Calculated properties

Compound & Space group & Theory & Mean interatomic distance between palladium and its 5 nearest neighbouring atoms [angstrom] \\
\hline
orthorhombic CaMg$_2$PdPt intermetallic & Cmcm, #63 & r2SCAN & 2.656 \\